When FrRb2Ag3As2 (space group R-3m) is calculated with r2SCAN+rVV10, the electric field gradient (EFG) V_zz at francium nuclei is -9.77 ×10²¹ V/m², the (V_xx − V_yy)/V_zz at the Fr site is 0.00, the electric field gradient (EFG) V_zz at rubidium nuclei is 2.21 ×10²¹ V/m², the (V_xx − V_yy)/V_zz at the Rb site is 0.00, the magnitude of the Rb quadrupole coupling constant is 7.13 MHz and the highest NQR transition frequency for Rb is 3.57 MHz.
When MoCrNi6 (space group Fmmm) is calculated with r2SCAN meta-GGA, the formation energy per atom is 0.0 eV/atom.
We ran r2SCAN+rVV10 on La5As4Te (space group Immm) and found that its colour parameter L* is 64, its a* coordinate in CIELAB color space is 2, its CIE b* is 0.00 and its C* (CIELAB color) is 2.
When CaLa2Se4 (space group I-42d) (T = 600 K) is calculated with r2SCAN+rVV10, the phonon thermal conductivity along the a axis is 0.86 W m-1 K-1, the κ_L along b is 0.86 W m-1 K-1 and the c-axis phonon thermal conductivity k_ph is 0.88 W m-1 K-1.
We ran r2SCAN meta-GGA on AuSb2As (space group Cm) and found that its Au 5d partial density of states at the Fermi level per eV per Au atom is 0.12, its Sb 5s partial density of states at the Fermi level per eV per Sb atom is 0.039, its Sb 5p partial density of states at the Fermi level per eV per Sb atom is 0.41, its As 4s partial density of states at the Fermi level per eV per As atom is 0.029 and its As 4p partial density of states at the Fermi level per eV per As atom is 0.21.
We ran vdW-DF-C09 on CsH (space group Pm-3m) ((111) in-plane biaxial strain of +1%) and found that its harmonic mean of the directional hole effective masses is 0.430 m_e, its E(ε) − E(0) is 0.490 meV/atom and its mean in-plane stress (negative in compression) is 0.289 GPa.
We ran r2SCAN meta-GGA on Ta3Ag (space group Cmmm) and found that its mean Bader effective charge Q_B of Ta is 0.19 e and its mean Bader effective charge Q_B of Ag is -0.56 e.
When CoPS (space group Pbca) (T = 600 K) is calculated with r2SCAN meta-GGA, the cutoff frequency for 50% of the phonon heat transport is 139 1/cm and the cutoff frequency for 90% of the phonon heat transport is 246 1/cm.
We ran r2SCAN+U on EuNp(PO4)2 (space group P-1) and found that its magnitude of the Eu spin magnetic moment with spin-orbit coupling is 6.28 μ_B, its magnitude of the Np spin magnetic moment with spin-orbit coupling is 3.05 μ_B and its net spin magnetisation including spin-orbit coupling is 9.85 μB per formula unit.
We ran MACE-MPA-0 (machine-learned potential) on Pd2CuNiIn4Bi2 (space group P3m1) (1 + 1 superlattice) and found that its volume is 22 Å^3/atom.
We ran r2SCAN meta-GGA on RhIrGaAl (space group F-43m) and found that its mean Bader effective charge Q_B of Rh is -1.08 e, its mean Bader effective charge Q_B of Ir is -1.89 e, its mean Bader effective charge Q_B of Ga is 0.78 e and its mean Bader effective charge Q_B of Al is 2.19 e.
We ran r2SCAN meta-GGA on YMg7 (space group Fm-3m) and found that its interband imaginary permittivity ε″ at 0.5 eV is 95, its interband imaginary permittivity ε″ at 0.75 eV is 49, its interband imaginary permittivity ε″ at 1 eV is 31, its interband imaginary permittivity ε″ at 1.25 eV is 21, its interband imaginary permittivity ε″ at 1.5 eV is 18 and its interband imaginary permittivity ε″ at 2 eV is 13.